Simulation summary

1. film of YN(100) on In$_{2}$O$_{3}$(100): r2SCAN+rVV10 with HSE06 band edges band offset VBM(YN) − VBM(In$_{2}$O$_{3}$) 2.73 eV, band offset CBM(YN) − CBM(In$_{2}$O$_{3}$) 1.19 eV
2. SrRuO3 (space group Pnma), at 600 K: r²SCAN κ$_{lat}$ (a axis) 2.6 W/mK, b-direction phonon thermal conductivity k$_{ph}$ 2.4 W/mK, LTC along the c-axis 2.3 W/mK
3. hcp iridium, +1.2% biaxial strain in the (11-20) plane: HSE calculated bandgap energy 0.00 eV [experimental value: unstrained Ir (phase not stated): band gap 0 eV (metallic, no gap)]
4. PtNa$_{2}$S$_{2}$ (space group Cmc2$_{1}$, No. 36): r²SCAN (remark: signs depend on the cell's orientation) Pockels coefficient r$_{51}$ -2.82 pm/V, Pockels coefficient r$_{33}$ 1.74 pm/V, Pockels coefficient r$_{23}$ -1.63 pm/V, Pockels coefficient r$_{13}$ -1.22 pm/V, Pockels coefficient r$_{42}$ -0.11 pm/V
5. AuEr (space group Cmcm, No. 63): r²SCAN absorption cross section per particle volume (C$_{abs}$/V) for a small sphere immersed in water, 400 to 700 nm 31 μm²/μm³, absorption cross section per particle volume (C$_{abs}$/V) for a small sphere immersed in water, 700 to 1350 nm 4.6 μm²/μm³
6. Ni$_{5}$O$_{8}$ (space group P6$_{3}$mc, No. 186): r2SCAN+U maximum local magnetic moment 1.63 Bohr magnetons, spontaneous magnetization 0.00 T, E(lowest non-FM order) − E(FM) -38 meV per magnetic atom
7. ZnCu$_{2}$Sc (space group Fm$\bar{3}$m, No. 225): r²SCAN unscreened free-carrier plasma energy ħω_p 5.66 eV, lowest bulk plasmon energy 13.49 eV, Q$_{LSP}$ (−ε′/ε″) at 633 nm 1.2, opaque-surface solar absorptance α$_{sol}$ 34 %, luminous transmittance of a 10 nm thick film 55 %, mean interband ε″ (800–2500 nm) 31
8. Ga$_{5}$PdNiSr (space group Imm2, No. 44): r²SCAN elastic stiffness constant C$_{11}$ 138 GPa, elastic stiffness constant C$_{12}$ 60.0 GPa, elastic stiffness constant C$_{13}$ 30.1 GPa, elastic stiffness constant C$_{22}$ 144 GPa, elastic stiffness constant C$_{23}$ 55.8 GPa, elastic stiffness constant C$_{33}$ 135 GPa